When BaGa2UI8 (P2/m, No. 10) is calculated with r2SCAN+U, the magnitude of the spin contribution to the uranium magnetic moment in the presence of SOC is 2.00 μ_B.
We ran r²SCAN on Y2NiIr4Si3 (P-4m2, No. 115) and found that its magnitude of the spin contribution to the nickel magnetic moment in the presence of SOC is 0.33 μ_B.
When Zr3CoSn2 (Pnma, No. 62) is calculated with r²SCAN, the magnitude of the spin contribution to the cobalt magnetic moment in the presence of SOC is 1.42 μ_B.
We ran r2SCAN+rVV10 on Rb2NpBr2Cl4 (I4/mmm, No. 139) and found that its magnitude of the spin contribution to the neptunium magnetic moment in the presence of SOC is 2.72 μ_B.
When Ba3Yb2O5Te (P4/mmm, No. 123) is calculated with r²SCAN, the magnitude of the spin contribution to the ytterbium magnetic moment in the presence of SOC is 0.84 μ_B.
When VAg2Au8 (P-1, No. 2) is calculated with r²SCAN, the magnitude of the spin contribution to the vanadium magnetic moment in the presence of SOC is 2.41 μ_B.
We ran r²SCAN on Pa8ZrS17 (C2/m, No. 12) and found that its magnitude of the spin contribution to the zirconium magnetic moment in the presence of SOC is 0.22 μ_B and its total spin moment (SOC included) is 9.10 μB per formula unit.
We ran r2SCAN+rVV10 on RbPuSiSe4 (P-1, No. 2) and found that its magnitude of the spin contribution to the plutonium magnetic moment in the presence of SOC is 4.68 μ_B and its total spin moment (SOC included) is 4.85 μB per formula unit.
We ran r²SCAN on Ti3Ni2Pt (P2/m) and found that its magnitude of the spin contribution to the titanium magnetic moment in the presence of SOC is 0.35 μ_B, its magnitude of the spin contribution to the nickel magnetic moment in the presence of SOC is 0.24 μ_B and its total spin moment (SOC included) is 1.76 μB per formula unit.
We ran r2SCAN+rVV10 on TlMgMnTe3 (P21/m) and found that its magnitude of the spin contribution to the manganese magnetic moment in the presence of SOC is 4.07 μ_B.
We ran r2SCAN+rVV10 on PuBr2Cl6 (C2/c) and found that its magnitude of the spin contribution to the plutonium magnetic moment in the presence of SOC is 3.62 μ_B and its total spin moment (SOC included) is 3.85 μB per formula unit.
When NaNpGeO5 (C2/c, No. 15) is calculated with r2SCAN+U, the magnitude of the spin contribution to the neptunium magnetic moment in the presence of SOC is 1.71 μ_B.